Simulation summary

When hexagonal Zn₂Pd₃Pr (#191) is calculated with DFT-r2SCAN, the volume of the unit cell (6 atoms) is 106.7 Å³.

When rhombohedral Co₂La₂Ge (#166) is calculated with DFT-PBEsol, the volume of the unit cell (hexagonal axes) is 355.3 Å³, the number of formula units Z is 3 and the volume per atom is 23.69 Å³.

When CuZn3InS5 (C2221) is calculated with DFT-HSE06, the volume of the unit cell (40 atoms) is 823.2 Å³.

When orthorhombic beryllium silicon nitride is calculated with DFT-r2SCAN, the volume of the unit cell is 133.6 Å³ and the number of formula units Z is 4.

We ran MACE-MPA-0 (machine-learned potential) on monoclinic AgCu₂Ba₃O₆ (#12) and found that its volume of the unit cell is 391.9 Å³, its number of atoms in the cell is 24 and its volume per atom is 16.33 Å³.

When trigonal GaZn₂SbSe₂ (#164) is calculated with r²SCAN+D4, the volume of the unit cell (Z = 2) is 302.6 Å³ and the volume per atom is 25.22 Å³.

We ran MACE-MPA-0 (machine-learned potential) on monoclinic SnAu₅ (#5) and found that its volume of the unit cell is 228.1 Å³ and its number of formula units Z is 2.

We ran PET-MAD-S 1.6 (machine-learned potential) on SnGe2Si5C4 (Pm) and found that its volume of the unit cell is 169.1 Å³, its number of formula units Z is 1 and its volume per atom is 14.09 Å³.

When cubic Cu₃CoTa₄Nb₄Ti₄ (#215) is calculated with MACE-MPA-0 (machine-learned potential), the volume of the unit cell is 260.0 Å³ and the number of formula units Z is 1.

We ran PET-MAD-S 1.6 (machine-learned potential) on monoclinic strontium disulfide (SrS₂) (#15) and found that its volume of the unit cell is 309.6 Å³ and its number of atoms in the cell is 12.

When cubic BaKAs (#216) is calculated with DFT-r2SCAN, the volume of the unit cell (Z = 4) is 475.3 Å³ and the volume per atom is 39.61 Å³.

When orthorhombic Cu₃CoY₄ (#25) is calculated with DFT-r2SCAN, the volume of the unit cell (Z = 1) is 169.9 Å³ and the volume per atom is 21.24 Å³.

We ran GFN1-xTB (tight binding) on In3Ga2AlN6 (P3m1) and found that its volume of the unit cell is 179.6 Å³, its number of formula units Z is 1 and its volume per atom is 14.97 Å³.

We ran r²SCAN+rVV10 on rhombohedral Sn₂Al₃Ru₈Ta₃ (#166) and found that its volume of the unit cell (hexagonal axes) is 711.8 Å³ and its number of formula units Z is 3.

When TlPb2Cl7 (C2/m) is calculated with r²SCAN+rVV10, the volume of the unit cell is 542.8 Å³ and the number of formula units Z is 2.

We ran PET-OMat-S (machine-learned potential) on RbLiCdTe2 (I-4m2) and found that its volume of the unit cell is 335.5 Å³ and its number of formula units Z is 2.

We ran DFT-r2SCAN on RbYTeSe (R3m) and found that its volume of the unit cell (hexagonal axes) is 408.0 Å³ and its number of formula units Z is 3.

When monoclinic CuGeTeO₆ (#15) is calculated with DFT-r2SCAN, the volume of the unit cell (Z = 4) is 389.5 Å³ and the volume per atom is 10.82 Å³.

We ran r²SCAN+rVV10 on monoclinic barium pernitride (BaN₂) (#15) and found that its volume of the unit cell (12 atoms) is 217.4 Å³.

When trigonal In₂Zn₂SrBa (#164) is calculated with r²SCAN+SOC, the volume of the unit cell is 174.3 Å³ and the number of formula units Z is 1.

When trigonal Cu₄NiCo₅ (#156) is calculated with HSEsol, the volume of the unit cell (10 atoms) is 111.7 Å³.

When trigonal PdPtSbBi (#156) is calculated with PET-MAD-S 1.6 (machine-learned potential), the volume of the unit cell is 87.69 Å³ and the number of formula units Z is 1.

When orthorhombic Rh₅LaSi₂ (#71) is calculated with DFT-r2SCAN, the volume of the unit cell is 257.1 Å³ and the number of formula units Z is 2.

We ran MACE-MPA-0+D3(BJ) (machine-learned potential) on tetragonal Zr₃HfO₈ (#115) and found that its volume of the unit cell is 137.0 Å³ and its number of formula units Z is 1.